HSE predicts that Ta2NbGe2 (space group #127) has a volume of the unit cell (Z = 2) of 164.8 Å³.

r²SCAN gives CsAlF4 (space group #189) a unit cell volume (Z = 3) of 288.4 Å³.

BLYP predicts that LaAu2Ge2 (space group #139) has a cell volume of 231.8 Å³, a number of atoms in the cell of 10 and a volume per atom of 23.18 Å³.

optB88-vdW gives Ti2AlSb3 (space group #115) a unit cell volume of 124.5 Å³ and a number of formula units Z of 1.

GGA-PBEsol predicts that Ga2NSb (space group #156) has a conventional cell volume of 74.99 Å³, a number of formula units Z of 1 and a volume per atom of 18.75 Å³.

B3LYP predicts that CdSc2O4 (space group #111) has a unit cell volume of 118.7 Å³, a number of formula units Z of 1 and a volume per atom of 16.96 Å³.

GGA-PBE gives Zr3O (space group R32) a volume of the conventional unit cell (hexagonal axes, 48 atoms) of 866.1 Å³.

r²SCAN predicts that Zr2TiGaC (space group #63) has a conventional cell volume (Z = 4) of 333.5 Å³.

r2SCAN+U gives CsCaNpCl6 (space group #163) a unit cell volume (Z = 2) of 685.6 Å³ and a volume per atom of 38.09 Å³.

r²SCAN gives YPt7In2 (space group #139) a conventional cell volume (20 atoms) of 374.8 Å³.

GGA-PBEsol gives ZrTiO4 (space group #186) a unit cell volume (12 atoms) of 326.5 Å³ and a volume per atom of 27.21 Å³.

r²SCAN gives TaWC2 (space group #194) a conventional cell volume (Z = 2) of 85.44 Å³.

MS2 gives TiZnGe (space group P-6m2) a conventional cell volume (Z = 1) of 44.76 Å³.

r²SCAN gives BaLu2O4 (space group Cmcm) a volume of the unit cell of 423.1 Å³, a number of atoms in the cell of 28 and a volume per atom of 15.11 Å³.

r²SCAN predicts that ZrSn2GeO8 (space group #82) has a unit cell volume (Z = 2) of 261.4 Å³.

HSE gives Ti3Mo2Al (space group #123) a unit-cell volume (6 atoms) of 95.54 Å³.

r²SCAN gives Ga3AlSbN3 (space group Pm) a volume of the unit cell (8 atoms) of 125.9 Å³.

GGA-PBE predicts that Fe3Sn (space group #225) has a volume of the conventional unit cell of 217.9 Å³ and a number of formula units Z of 4.

PET-OMAD-S (machine-learned potential) predicts that Mg4YSe5 (space group #139) has a unit-cell volume of 425.7 Å³ and a number of formula units Z of 2.

PET-OMat-S (machine-learned potential) predicts that KPrS2 (space group #166) has a conventional cell volume (hexagonal axes, 12 atoms) of 344.4 Å³.

r²SCAN predicts that HfAuN (space group #166) has a conventional cell volume (hexagonal axes, 18 atoms) of 293.8 Å³ and a volume per atom of 16.32 Å³.

PET-OMat-S (machine-learned potential) gives Hf6MoGa2 (space group #189) a unit cell volume of 182.3 Å³ and a number of formula units Z of 1.

GGA-PBEsol gives Sr4Mg3Zn2 (space group #12) a cell volume (18 atoms) of 577.3 Å³ and a volume per atom of 32.07 Å³.

GGA-PBEsol gives YTeF (space group #129) a volume of the unit cell of 144.3 Å³, a number of atoms in the cell of 6 and a volume per atom of 24.04 Å³.